Sr2MnRh4Sb3 in P-4m2
functional: DFT-r2SCAN
volume: 21 Å³/atom

Rb2Al2Si3O10 in Fdd2
functional: DFT-r2SCAN
elastic constant (C44): 20.4 GPa
elastic constant (C55): 18.2 GPa
elastic constant (C66): 40.2 GPa

Ba2SiSe2S2 in P21/m
functional: r2SCAN+rVV10
nearest neighbours (Si–S): 2.11 Å
nearest neighbours (Si–Se): 2.28 Å
nearest neighbours (Ba–S): 3.19 Å

In2B3P4As in R3m
functional: DFT (LDA)
formation energy: -0.1 eV/atom

Mg6ZnGa5 in Cmmm
functional: DFT-r2SCAN
shear modulus: 27.4 GPa
Young's modulus: 70.7 GPa
Poisson ratio: 0.29
density: 4.25 g/cm³
hydrostatic bulk modulus: 55.4 GPa
universal anisotropy index: 0.17

Y11Zn4Al9 in Cmmm
functional: DFT-r2SCAN
volume: 23 Å³/atom

tetragonal LiBO2, free carriers (electrons)
functional: r2SCAN with spin–orbit coupling
highest power factor over relaxation time (300 K): 3.1 ×10¹⁰ W/(m K² s)
highest power factor over relaxation time (600 K): 8.7 ×10¹⁰ W/(m K² s)
highest power factor over relaxation time (900 K): 16 ×10¹⁰ W/(m K² s)

CrPd4Cu3 in P4/mmm
functional: DFT-r2SCAN
formation energy: -0.1 eV/atom

Ti3VC4 in Cmmm
functional: PBEsol+DMFT at 600 K with a fixed double counting, paramagnetic
paramagnet's gap by DMFT: 0.0 eV
mass enhancement by DMFT: 1.12
electronic heat capacity coefficient γ by DMFT, per formula unit: 6.4 mJ/(mol K²)
largest instantaneous local moment along one axis by DMFT: 1.71 μB
paramagnet's largest lasting local moment along one axis by DMFT: 0.14 μB

MgSrAu2Zn2 in P-3m1
functional: DFT-HSE06
computed band gap: 0.0 eV

YAlSe3 in Pm
functional: r2SCAN+rVV10
bulk over shear modulus: 1.91
longitudinal sound speed: 3.27 km/s
transverse sound speed: 1.82 km/s
mean sound speed: 2.02 km/s
Debye temperature: 192 K
minimum lattice thermal conductivity: 0.39 W/(m K)

NaCdF3 in R3c, under uniaxial strain of +2% in the [11-20] direction
functional: DD-PBE0
onset of strong absorption (10 per μm): 9.379 eV
reflectance at 589 nm: 2.169 %
refractive index at 589 nm: 1.345
extinction coefficient at 589 nm: 0.000
refractive index at 193 nm: 1.404
extinction coefficient at 193 nm: 0.000

Ba6NiZn in P-31c
functional: DFT-r2SCAN
computed band gap: 0.0 eV

Al3B2 in P3
functional: DFT-r2SCAN
volume: 12 Å³/atom

Ga2Ti2O7 in P2_1/c, cadmium substituting for gallium, sublattice concentration 1/8
functional: RS-DDH
remark: doubtful
computed widest gap near the Fermi level: 3.086 eV

Cs2KGaCl6 in Fm-3m
functional: r2SCAN+rVV10
computed least direct gap: 4.06 eV

C8H6O4S2W in P-1
functional: r2SCAN+rVV10 shifted to the HSE06 gap
computed onset above band gap: 0.00 eV
onset of direct absorption at 10 per μm: 2.66 eV
direct absorption at 589 nm: 0.00 per μm
efficiency of an ideal solar cell 0.5 μm thick by direct absorption: 11.9 %

TiNb2CN2 in P3m1
functional: PET-OMat-S (machine-learned potential)
bulk modulus: 266 GPa

NiIrSe4 in P2/m
functional: r2SCAN+rVV10
elastic constant (C46): -2.6 GPa

WC-type VN
functional: DFT-r2SCAN
computed band gap: 0.0 eV
experimental value: VN (NaCl type, Fm-3m): band gap 0 eV (a metal, no gap)

C6H17NO2P2 in P-1
functional: r2SCAN+rVV10
nearest neighbours (H–N): 1.02 Å
nearest neighbours (C–H): 1.09 Å
nearest neighbours (P–O): 1.50 Å

La2RhCuAu in P21/m
functional: DFT-r2SCAN
electrons per atom (filled shells, La 5d): 2.2
band centre from the Fermi level (filled shells, La 5d): -2.34 eV
electrons per atom (filled shells, La 4f): 0.2
band centre from the Fermi level (filled shells, La 4f): -2.07 eV
electrons per atom (filled shells, Rh 4d): 8.3
band centre from the Fermi level (filled shells, Rh 4d): -2.56 eV

CaAg2GeS4 in I222
functional: DFT-r2SCAN
highest polar longitudinal frequency: 407 cm-1

YCuAu in P-6m2
functional: DFT-r2SCAN
bulk modulus: 97 GPa